Within r2SCAN, cubic Sc16MnCu32Ga15 in Im-3m is found to have a magnetic moment of 0.00 μB/formula unit.
orthorhombic Li5Zn2P3 in Imm2 was studied in LAK, where its magnetic moment equals 0.00 μB/formula unit.
Within r2SCAN, BaCuAl2 in R-3m is found to have a magnetic moment of 0.75 μB/formula unit.
Within r2SCAN, CaCu2Sn2 in P4/nmm is found to have a magnetic moment of 0.00 μB/formula unit.
Within optB86b-vdW, hexagonal MnCrB4 in P6/mmm is found to have a magnetic moment of 2.40 μB/formula unit.
Within r²SCAN+rVV10, Ag8Cd4CoSn3Se12S4 in Cm is found to have a magnetic moment of 1.00 μB/formula unit.
Within HSE06+D3(BJ), C14H10Br4FeS9 in P-1 (remark: another spin order may be lower) is found to have a magnetic moment of 5.00 μB/formula unit.
Within PBE+U, orthorhombic Ag2Co2Si2O7 in Ama2 is found to have a magnetic moment of 0.00 μB/formula unit.
monoclinic MnGaTaO5 in C2/c was studied in PBE+U, where its magnetic moment equals 0.00 μB/formula unit.
Within r2SCAN, SrSn4 in Cmcm is found to have a magnetic moment of 0.00 μB/formula unit.
orthorhombic RbAcCdTe3 in Cmcm was studied in r2SCAN, where its magnetic moment equals 0.00 μB/formula unit.
tetragonal ScZrIn2 in P4/mmm was studied in r2SCAN, where its magnetic moment equals 0.54 μB/formula unit.
cubic PbZrO3 in Pm-3m was studied in r2SCAN, where its magnetic moment equals 0.00 μB/formula unit.
triclinic Ni7PdSi8 in P-1 was studied in PBEsol, where its magnetic moment equals 0.00 μB/formula unit.
Within PBEsol, ZnAl31As31Po in R3m is found to have a magnetic moment of 0.00 μB/formula unit.
rhombohedral Hf2CrMn3 in R-3m was studied in r²SCAN+rVV10 (remark: doubtful), where its magnetic moment equals 3.50 μB/formula unit.